r2SCAN gives Co2Ru2Ir5 in P-1 a cell volume per atom of 13.4 Å³ per atom. r2SCAN with HSE06 band edges gives Mg on Ga's site in YAg2GaS4 in P1 (site 1a at 0.43 0.55 0.52, in the growth that favours it most) (remark: further charges may be stable) a defect formation energy at the valence band maximum (q = +1) of 0.50 eV and a defect formation energy at the valence band maximum (q = -1) of 0.22 eV. r2SCAN predicts that SrAlRuO6 in P312 (at 600 K) has a median mean free path Λ of thermal energy carriers of 5.5 nm, a thermal-conductivity-weighted median phonon group velocity of 3.1 km s⁻¹ and a median τ of heat-carrying phonons of 1.8 ps. r2SCAN predicts that tetragonal Na2CaMn2GeV2O12 in I4_1/acd has a calculated Eg of 1.01 eV. r2SCAN gives tetragonal Mn2PdGa in I4/mmm a highest magnetic moment on any atom of 3.94 μB, a μ0M of 0.00 T, a Fermi-level spin polarization magnitude of 0.00 % and a lowest energy among non-FM spin configurations, referenced to FM of -28 meV per magnetic atom. r2SCAN+rVV10 predicts that tetragonal Sb in I4_1/amd has an E_f of 0.16 eV/atom. Measurements on Sb (amorphous, IV explosive) find a formation enthalpy of 2.54 kcal/mol (298 K). r2SCAN predicts that tetragonal SrAgGa3 in I-4m2 has an absorption cross section per unit volume of a small sphere in water from 400 to 700 nm of 14 μm²/μm³ and an absorption cross section per unit volume of a small sphere in water from 700 to 1350 nm of 7.4 μm²/μm³. HSE06 predicts that triclinic C12H26Cl2N2O4Pd in P-1 has a calculated Eg of 3.99 eV. r2SCAN predicts that rhombohedral LaBiO3 in R3c (300 K) has a frequency at which the normalised accumulated lattice thermal conductivity reaches 50% of 39 cm-1 and a frequency at which the normalised accumulated lattice thermal conductivity reaches 90% of 152 cm-1. r2SCAN+rVV10 with HSE06 band edges gives a Tb dopant on a Mg site in tetragonal MgGa2SnAs4 in I-42m (at the allowed chemical potentials that minimize its formation energy) a defect formation enthalpy with the Fermi energy at midgap of 1.99 eV. r2SCAN predicts that Ta3WNi2 in Fmm2 has a Ta–neighbour distance averaged over the 15 closest atoms of 2.957 angstrom. r2SCAN+D3(BJ) gives orthorhombic K3H2F in Immm (under 1.5 GPa) a frequency of the lowest Γ-point optical mode (negative values denote imaginary frequencies) of 106.2 cm-1, an average high-frequency dielectric constant of 2.400 and a long-wavelength index of refraction (isotropic average) of 1.549. HSE06 gives Ir on Al's site in amorphous HfAl2O5 (mean over sites) (remark: this method missed its lab check; a learned potential made the glass) a vertical (Franck–Condon) 0 → +1 transition level above the VBM of 1.04 eV, a vertical transition level (0 → +1), depth below the conduction band minimum of 4.69 eV, a vertical (Franck–Condon) 0 → -1 transition level above the VBM of 5.59 eV, a vertical transition level (0 → -1), depth below the conduction band minimum of 0.20 eV, a vertical (Franck–Condon) -1 → 0 transition level above the VBM of 1.79 eV and a vertical transition level (-1 → 0), depth below the conduction band minimum of 3.94 eV. r2SCAN predicts that tetragonal Sr2Pt3AgIn4 in P-4m2 has a bare conduction-electron plasma energy Ep of 4.56 eV, a minimum principal-axis bare plasma energy ħω_p,min of 3.60 eV, an energy of the lowest-lying plasmon of 10.41 eV, a −ε1/ε2 at 633 nm of 0.70, a solar-weighted absorptance of an optically thick sample of 32 % and a daylight transmission at 10 nm thickness of 34 %. r2SCAN gives Hf2Pd2Cu2InGa in P-4m2 a Hf 5d projected DOS at the Fermi level (states/eV per Hf atom) of 0.73, a Pd 4d projected DOS at the Fermi level (states/eV per Pd atom) of 0.16, a Cu 3d projected DOS at the Fermi level (states/eV per Cu atom) of 0.12, an In 5s projected DOS at the Fermi level (states/eV per In atom) of 0.015, an In 5p projected DOS at the Fermi level (states/eV per In atom) of 0.21 and a Ga 4s projected DOS at the Fermi level (states/eV per Ga atom) of 0.015. r2SCAN predicts that orthorhombic BiGa2OF7 in Imm2 has a largest component of the Pockels tensor of 4.78 pm/V, a max. electro-optic FOM (n³r) of 20.4 pm/V and a largest electro-optic n³r normalised to the permittivity along the field of 2.84 pm/V. r2SCAN predicts that orthorhombic Pt2Cu in Cmcm has a shortest Pt–Cu distance of 2.65 angstrom. r2SCAN gives hexagonal Sr3TaN3 in P6_3/m a calculated direct-gap volume deformation potential aV of -2.15 eV and a bulk modulus (K) of 63.2 GPa. r2SCAN predicts that monoclinic Pd8Pt2Sb in C2/m has an electric field gradient (EFG) Vzz at antimony nuclei of -2.12 ×10²¹ V/m², an asymmetry parameter η of the Sb EFG tensor of 0.76, an absolute value of the nuclear quadrupole coupling constant of antimony of 27.8 MHz and a highest ν_NQR(Sb) of 7.65 MHz. HISS predicts that tetragonal ScIrGa5 in P4/mmm has a frequency of the lowest Γ-point optical mode (negative values denote imaginary frequencies) of 96.03 cm-1. r2SCAN predicts that rhombohedral LaCo12B6 in R-3m has a μ0M of 0.59 T and a spin polarisation at the Fermi level of -26 %. When it is measured, the saturation moment per atom is 0.285 μB (5 K, at 5 T). r2SCAN with HSE06 band edges gives a Fe5Si3/Ge(100) Schottky junction an n-SBH of 0.574 eV and a p-SBH of 0.0790 eV. r2SCAN predicts that rhombohedral ordered AlP0.5As0.25Sb0.25 in R3m (ε_biax = +1.5% in the (0001) plane) (remark: without LO-TO splitting) has a highest phonon wavenumber at q = 0 (without LO–TO splitting) of 435 cm-1. r2SCAN predicts that the (110) surface of ScAg12 in Im-3 has a surface energy σ of 0.89 J m-2. r2SCAN+D3(BJ)-ATM predicts that V2Al in Cmcm has a density of states within about 0.2 eV of the Fermi energy of 0.806 states/eV per atom. r2SCAN gives orthorhombic Y4GaSbN in Cmcm a magnetization M of 0.09 Bohr magnetons per atom. r2SCAN predicts that orthorhombic BaAu4Si2 in Cmmm (remark: metallic, and in good metals electrons carry most of the heat) has a Pugh's ratio B/G of 2.34, a vl of 3.26 km s⁻¹, a shear sound velocity of 1.70 km s⁻¹, an average sound speed v_avg of 1.90 km s⁻¹, a ΘD of 207 K and a theoretical minimum κL of 0.50 W/m·K. r2SCAN+rVV10 gives AtI in Cmcm a shortest At–I distance of 3.00 angstrom. r2SCAN gives triclinic Y4FeGa in P-1 a maximum sphere-projected spin moment of 2.44 μB. r2SCAN gives monoclinic MnCu8Ga2 in C2/m a cell volume per atom of 12.3 Å³ per atom. r2SCAN+SOC gives a (100)-oriented tetragonal Hf8Si surface in I4/mmm (18.6 Å thick film) a work function of 3.61 eV. PBEsol+DMFT predicts that C54 TiGe2 in Fddd has a largest lasting magnetic moment of any d shell in the paramagnetic regime of 0.084 μB, a max. d-shell μ_inst of 1.637 μB and a quasiparticle mass renormalization of 1.115.